According to r2SCAN+rVV10, Pa2CeLi3Te6 (space group C2/m, #12) has a nearest neighbours (Li–Te) of 2.97 Å, a nearest neighbours (Pa–Te) of 3.12 Å and a nearest neighbours (Ce–Te) of 3.19 Å.

At the HSE06 hybrid DFT level, CuAgBr6 (space group R-3, #148) (remark: doubtful: a missing or small moment may come from starting with too little spin, or none) shows a lowest optical phonon at the zone centre (negative if imaginary) of -100.8 cm⁻¹.

At the r2SCAN meta-GGA level, recoil-free γ-ray resonance absorption by iridium-193 in In3IrY3Ge2 (space group P-62m, #189) shows an isomer shift against Ir metal (Ir) of 0.06 mm/s.

At the r2SCAN meta-GGA level, the (1 0 0) face of Ta3AgSr4O12 (space group P2_1/c, #14) (remark: perhaps lowered by a distortion) shows a surface energy of 0.77 J/m².

At the HSE06 hybrid DFT level, a random mixed crystal of Ag0.25Cu0.75AlTe2 (space group I-42d, #122) shows a gaps to the conduction edge at other points (near k = (0.06, 0, 1)) of 2.39 eV and a gaps to the conduction edge at other points (zone-boundary point k = (0.5, 0.5, 0)) of 2.41 eV.

According to HISS, MnCo4Fe (space group P6/mmm, #191) has a density of states within about 0.2 eV of the Fermi level of 0.413 states/eV per atom, a spin polarisation near the Fermi level of -52.67 % and a largest spin moment on one atom of 3.913 μB.

According to PET-OMat-S (machine-learned potential), HgNa2SiSeTe3 (space group Cm, #8) has a volume of 32.3 Å³ per atom.

According to r2SCAN+rVV10, Al2Co2S5 (space group P2/c, #13) has a net magnetic moment of 0.00 μB per atom.

At the r2SCAN meta-GGA level, U2SbTe (space group P4/mmm, #123) shows a largest atomic moment of 2.83 μB, a magnetisation of 0.00 T, a size of the spin polarisation at Fermi level of 0.00 % and a lead of parallel spins over the best other order of -41 meV per magnetic atom.

At the vdW-DF2 level, Ni7TaAs2 (space group I4/mmm, #139) shows a density of states within about 0.4 eV of the Fermi level of 0.686 states/eV per atom.

At the r2SCAN meta-GGA level, TiAl3-type Pd3V (+2% (001) biaxial strain, out-of-plane dimension fixed) shows a lowest optical phonon at the zone centre (negative if imaginary) of 131.6 cm⁻¹.

At the r2SCAN meta-GGA level, PdTbSb2 (space group P4/nmm, #129) shows a states at the Fermi level of 0.55 per eV per atom.

At the r2SCAN shifted to the HSE06 gap with spin–orbit coupling level, NbBiO4 (space group C2/c, #15) shows a refractive index at 589 nm (along b) of 2.47, a refractive index at 589 nm (at 64° from a) of 2.59 and a refractive index at 589 nm (at 24° from c) of 2.69.

At the r2SCAN meta-GGA level, the (0 2 3) face of CIPS (InCuP2S6) (space group Cc, #9) (remark: may be polar) shows a surface energy of 0.29 J/m².

According to r2SCAN+rVV10, Zn2HgTe3 (space group Cc, #9) (temperature: 300 K) has a frequency below which heat is carried in 100 nm grains (50%) of 39 cm-1 and a frequency below which heat is carried in 100 nm grains (90%) of 86 cm-1.

At the BLYP level, the (1 1 0) face of Sn2Au3Sb2 (space group C2/m, #12) (d_slab = 4.0 Å) (remark: doubtful) shows a density of states within about 0.2 eV of the Fermi level of 0.506 states/eV per atom.

According to r2SCAN+rVV10, SrBaSiSe4 (space group P2_1/m, #11) has a nearest neighbours (Si–Se) of 2.26 Å, a nearest neighbours (Sr–Se) of 3.11 Å and a nearest neighbours (Ba–Se) of 3.29 Å.

At the r2SCAN+rVV10 level, HoPr2K3Te6 (space group C2/m, #12) shows an electron mass (along a) of 0.43 m_e, an electron mass (along b) of 0.43 m_e and an electron mass (normal to the ab plane) of 0.72 m_e.

At the r2SCAN meta-GGA level, SnAl4Ag15 (space group P4/mmm, #123) shows a volume of 17.1 Å³ per atom.

According to r2SCAN+rVV10, K2MgGeSe4 (space group I-42m) has a density of 3.86 g/cm³, an energy above competing phases of -16 meV/atom and a cohesive energy of 3.46 eV/atom.

According to rSCAN, InLaTe2 (space group R3m, #160) (remark: doubtful: it includes the strain energy of another functional's geometry) has a formation energy of -1.19 eV per atom.

According to r2SCAN meta-GGA, the (101) surface of LaCuMgS3 (space group P21/m) (ending in S over Mg) has a surface energy of 0.80 J/m².

According to r2SCAN+rVV10, a-Ge0.78Pb0.22O1.78 (remark: a learned potential made the glass) has a density of 5.008 g/cm³, a Young's modulus of 39.659 GPa, a mean coordination of the cations of 4.421, a mean bond length of 1.976 Å and a formation energy of -1.676 eV/atom.

According to r2SCAN meta-GGA, Co2Rh2Ir3 (space group C2/m) has a resistivity times mean free path along worst axis of 15.3 ×10⁻¹⁶ Ω m².